DFT results

tetragonal YZrSb in I4/mmm was studied in r2SCAN+rVV10, where its planar-surface αs equals 50 %, its quasi-static Q_LSPR (−ε1/ε2) at 633 nm equals 0.00, its reflectivity at 633 nm equals 45 %, its luminous transmittance in daylight (10 nm film) equals 34 % and its difference in %R between polarizations (λ = 633 nm) equals 4 points.

Within DFT-r2SCAN, hexagonal LuMgPd in P-62m is found to have a planar-surface αs of 31 %, a quasi-static Q_LSPR (−ε1/ε2) at 633 nm of 0.67, a reflectivity at 633 nm of 63 %, a luminous transmittance in daylight (10 nm film) of 34 %, a difference in %R between polarizations (λ = 633 nm) of 2 points and an average interband ε2 from 800 to 2500 nm of 47.1.

SnTaS2 in P63/mmc was studied in DFT-r2SCAN, where its planar-surface αs equals 48 %, its quasi-static Q_LSPR (−ε1/ε2) at 633 nm equals 0.25, its reflectivity at 633 nm equals 51 % and its luminous transmittance in daylight (10 nm film) equals 49 %.

tetragonal Hf3TcCl2 in P4mm was studied in DFT-r2SCAN, where its planar-surface αs equals 57 %, its quasi-static Q_LSPR (−ε1/ε2) at 633 nm equals 0.00, its reflectivity at 633 nm equals 43 % and its luminous transmittance in daylight (10 nm film) equals 27 %.

orthorhombic LiNiAs in Pnma was studied in DFT-r2SCAN, where its planar-surface αs equals 40 %, its quasi-static Q_LSPR (−ε1/ε2) at 633 nm equals 0.51, its reflectivity at 633 nm equals 56 %, its luminous transmittance in daylight (10 nm film) equals 40 %, its difference in %R between polarizations (λ = 633 nm) equals 21 points and its average interband ε2 from 800 to 2500 nm equals 32.5.

Within DFT-r2SCAN, LiCuAl2 in P-3m1 is found to have a planar-surface αs of 39 %, a quasi-static Q_LSPR (−ε1/ε2) at 300 nm of 1.12, a reflectivity at 300 nm of 70 %, a luminous transmittance in daylight (10 nm film) of 24 %, a difference in %R between polarizations (λ = 300 nm) of 3 points and an ωp,mid/ωp,max (principal values) of 1.

Within DFT-r2SCAN, orthorhombic scandium monogermanide in Cmcm is found to have a planar-surface αs of 51 %, a quasi-static Q_LSPR (−ε1/ε2) at 633 nm of 0.00, a reflectivity at 633 nm of 41 %, a luminous transmittance in daylight (10 nm film) of 31 %, a difference in %R between polarizations (λ = 633 nm) of 1 points and an ωp,mid/ωp,max (principal values) of 0.53.

Within r2SCAN+rVV10, hexagonal Zr6RuTe2 in P-62m is found to have a planar-surface αs of 42 %, a quasi-static Q_LSPR (−ε1/ε2) at 1064 nm of 0.00, a reflectivity at 1064 nm of 60 %, a luminous transmittance in daylight (10 nm film) of 21 %, a difference in %R between polarizations (λ = 1064 nm) of 8 points and an ωp,mid/ωp,max (principal values) of 0.41.